Computed values

Formula	Space group	Case	Method	Remark	Result
rhombohedral Mg4Ni5Bi4	R3m	-	DFT (r2SCAN)	-	λ at the reflectance dip 620 nm; reflectivity at the bottom of the spectral dip 36 %
2H-tungsten(IV) sulfide	-	P_i, in the growth that favours it most	r²SCAN+rVV10 with HSE06 band edges	-	midgap formation energy 3.04 eV
monoclinic Ba3In4Sn7	C2/m	-	DFT (r2SCAN)	-	cell volume per atom 31.2 Å³ per atom
monoclinic Hf2Zr3Fe2	C2/m	-	DFT (r2SCAN)	-	average net Bader charge per Hf atom 0.57 e; average net Bader charge per Zr atom 0.89 e; average net Bader charge per Fe atom -1.91 e
tetragonal GdNi2Sn2	P4/nmm	-	DFT (r2SCAN)	-	theoretical band gap in the presence of spin-orbit coupling 0.00 eV
monoclinic Pb2GeSiS8	C2/m	-	MACE-MPA-0 (machine-learned potential)	without LO-TO splitting	highest-frequency Γ mode without LO–TO splitting 354 cm⁻¹
beta-Si3N4	P63/m	B on Si's site next to Si on N's site	hybrid DFT (HSE06)	B_Si–Si_N(-2) can rearrange into a lower defect; B_Si–Si_N can rearrange into a lower defect; shallow levels aren't counted	q_min (most negative stable charge) -2 e
clinopyroxene magnesium metagermanate	C2/c	Cl_O, site 8f at 0.12 0.26 0.12, in the growth that favours it most	r²SCAN with HSE06 band edges	-	midgap formation energy 1.43 eV
amorphous 71.8HfO2–14.7Al2O3–10.6ZrO2–2.9Sc2O3 (mol%)	-	-	r²SCAN with HSE06's shift	a learned potential made the glass	theoretical Tauc optical gap 5.365 eV; refractive index at a wavelength of 633 nm 2.029
cubic Ba2LaSbO6	Fm-3m	-	DFT (r2SCAN)	without LO-TO splitting	highest-frequency Γ mode without LO–TO splitting 750 cm⁻¹
Rb4IBr3	I4/mmm	-	r²SCAN+rVV10	-	theoretical Eg^dir 4.63 eV; theoretical band gap in the presence of spin-orbit coupling 4.36 eV
F-43m InP(110) on F-43m ZnSe(110)	-	-	r²SCAN+rVV10	this method missed its lab check	ΔEc (InP relative to ZnSe) -0.23 eV